Simulation summary

Within revPBE, γ-WO$_3$ is found to have a unit-cell volume (32 atoms) of 468.5 Å³ and a volume per atom of 14.64 Å³.
Within DFT (LDA), Ca$_2$FeI$_6$ (space group Fm$\bar{3}$m) is found to have a unit-cell volume (Z = 4) of 1106 Å³ and a volume per atom of 30.74 Å³.
Within SevenNet-l3i5 (machine-learned potential), ScTiC2 (space group R-3m) is found to have a unit-cell volume (hexagonal axes, 12 atoms) of 136.3 Å³.
Within HISS, KCdSbBrCl$_5$ (space group P1) is found to have a unit-cell volume (9 atoms) of 290.0 Å³.
Within DFT (LDA), Ti$_2$CN (space group P4/mmm) is found to have a unit-cell volume of 37.47 Å³ and a number of formula units Z of 1.
NiSbS$_3$ (space group C2/m) was studied in DFT (r2SCAN), where its unit-cell volume (20 atoms) equals 412.4 Å³.
Ag$_2$TiCl$_6$ (space group R$\bar{3}$) was studied in AM05, where its unit-cell volume (hexagonal axes, 27 atoms) equals 649.5 Å³.
Within DFT (r2SCAN), Cs$_3$AuSi$_4$ (space group Pmmn) is found to have a unit-cell volume of 567.4 Å³ and a number of formula units Z of 2.
Within DFT (LDA), Ba$_2$Al (space group I4/mmm) (remark: doubtful: it relaxed to a cell whose proportions differ from the given one's by over 8%) is found to have a unit-cell volume (Z = 2) of 227.5 Å³.
LaNiAgP$_2$ (space group P4/nmm) was studied in DFT (r2SCAN), where its unit-cell volume equals 175.4 Å³ and its number of formula units Z equals 2.
Within PET-OMAD-S (machine-learned potential), Al$_2$PAs (space group P$\bar{6}$m2) is found to have a unit-cell volume of 67.88 Å³ and a number of formula units Z of 1.
NaMnF$_3$ (space group Fdd2) was studied in r2SCAN+U, where its unit-cell volume equals 1149 Å³ and its number of formula units Z equals 16.